Computed values

DFT-r2SCAN predicts that PdPt₄Cu₄ (I4/mmm) has a reflectivity (450 nm) of 58 %, a reflectivity (550 nm) of 63 %, a reflectivity (633 nm) of 71 % and a reflectivity (650 nm) of 72 %. DFT-r2SCAN predicts that Ti₅RhIr₆ (Immm) has a reflectivity (450 nm) of 58 %, a reflectivity (550 nm) of 56 %, a reflectivity (633 nm) of 57 % and a reflectivity (650 nm) of 57 %. DFT-r2SCAN gives TiRhPtGa (I-4m2) a reflectivity (450 nm) of 53 %, a reflectivity (550 nm) of 54 %, a reflectivity (633 nm) of 52 % and a reflectivity (650 nm) of 51 %. DFT-r2SCAN predicts that Pt₃AuB (C2/m) has a reflectivity (450 nm) of 47 %, a reflectivity (550 nm) of 59 %, a reflectivity (633 nm) of 66 % and a reflectivity (650 nm) of 67 %. DFT-r2SCAN gives Ba₂ZnGa₂ (C2/m) a reflectivity (450 nm) of 53 %, a reflectivity (550 nm) of 49 %, a reflectivity (633 nm) of 47 % and a reflectivity (650 nm) of 47 %. DFT-r2SCAN gives Zr₂TeSe₂ (C2/c) a reflectivity (450 nm) of 37 %, a reflectivity (550 nm) of 30 %, a reflectivity (633 nm) of 28 % and a reflectivity (650 nm) of 28 %. DFT-r2SCAN predicts that BaGaGe (P63/mmc) has a reflectivity (450 nm) of 40 %, a reflectivity (550 nm) of 42 %, a reflectivity (633 nm) of 42 % and a reflectivity (650 nm) of 41 %. DFT-r2SCAN gives VRh₄Pt₄ (I4/mmm) a reflectivity (450 nm) of 75 %, a reflectivity (550 nm) of 77 %, a reflectivity (633 nm) of 79 % and a reflectivity (650 nm) of 79 %. DFT-r2SCAN gives Zr₂CAs (P6₃/mmc) a reflectivity (450 nm) of 41 %, a reflectivity (550 nm) of 39 %, a reflectivity (633 nm) of 42 % and a reflectivity (650 nm) of 42 %. DFT-r2SCAN predicts that Ca₂Au₅Zn₁₂ (R-3m) has a reflectivity (450 nm) of 67 %, a reflectivity (550 nm) of 71 %, a reflectivity (633 nm) of 76 % and a reflectivity (650 nm) of 77 %. DFT-r2SCAN gives La₃Ni₄Si₄ (Immm) a reflectivity (450 nm) of 42 %, a reflectivity (550 nm) of 43 %, a reflectivity (633 nm) of 45 % and a reflectivity (650 nm) of 46 %. DFT-r2SCAN predicts that VMnRuAl (F-43m) has a reflectivity (450 nm) of 53 %, a reflectivity (550 nm) of 57 %, a reflectivity (633 nm) of 58 % and a reflectivity (650 nm) of 57 %.